Computed values

r²SCAN+SOC predicts that Hf3Co8Ni (R3m) has a magnetization due to electron spin of 0.79 T.

r²SCAN+SOC gives trigonal Co2Ni7 (P-31m, no. 162) a magnetization due to electron spin of 1.07 T.

r²SCAN+SOC predicts that orthorhombic Y2CoSi (Amm2, no. 38) has a magnetization due to electron spin of 0.12 T.

r²SCAN+SOC gives monoclinic Sc3MgCo (P2_1/m, no. 11) a magnetization due to electron spin of 0.14 T.

r²SCAN+SOC gives orthorhombic Mn3C (Cmcm, no. 63) a magnetization due to electron spin of 0.62 T.

r²SCAN+SOC gives orthorhombic Ni3PdN (Cmmm, no. 65) a magnetization due to electron spin of 0.20 T.

r²SCAN+SOC predicts that hexagonal Cr3AlC2 (P6_3/mmc, no. 194) has a magnetization due to electron spin of 0.42 T.

r²SCAN+SOC gives CuMnCl6 (C2/m) a magnetization due to electron spin of 0.13 T.